DFT results

Zn5Li7Ge3 (space group P-43m, cubic) | r2SCAN | unit cell volume (15 atoms): 221.7 Å³
AgNbO3 (space group P4/mbm) | PBEsol | unit cell volume: 119.1 Å³ | number of atoms in the cell: 10 | volume per atom: 11.91 Å³
Fe2CoNi (space group P4/mmm) | EAM (force field) (remark: doubtful: it relaxed to a cell whose proportions differ from the given one's by over 8%) | unit-cell volume: 45.81 Å³ | number of formula units Z: 1 | volume per atom: 11.45 Å³
Cr2SrKRbO8 (space group R3m, rhombohedral) | PBEsol | unit cell volume (hexagonal axes, 39 atoms): 595.1 Å³
HgZnSSe (space group P63mc) | WC | cell volume (8 atoms): 191.0 Å³
Zn3S2Se (space group P3m1, trigonal) | PET-MAD-S 1.6 (machine-learned potential) | unit-cell volume: 123.6 Å³ | number of atoms in the cell: 6 | volume per atom: 20.60 Å³
CuRuCaSi2 (space group I-4m2, tetragonal) | PBEsol | unit cell volume (10 atoms): 160.1 Å³
ZnCdBaAs2 (space group P4/nmm, tetragonal) | HSE06+D3 | volume of the unit cell (10 atoms): 233.4 Å³
WTa3K2O12 (space group R-3m, rhombohedral) | r2SCAN | unit cell volume (hexagonal axes): 845.6 Å³ | number of formula units Z: 3 | volume per atom: 15.66 Å³
Sr2LaSi (space group P21/c) | r2SCAN | unit cell volume (80 atoms): 3176 Å³ | volume per atom: 39.70 Å³
Pb4SSeTe2 (space group C2/m, monoclinic) | PBE | unit cell volume: 508.7 Å³ | number of formula units Z: 2 | volume per atom: 31.80 Å³
Hf2CN (space group R3m, rhombohedral) | PET-OMat-S (machine-learned potential) | cell volume (hexagonal axes, 12 atoms): 183.9 Å³ | volume per atom: 15.32 Å³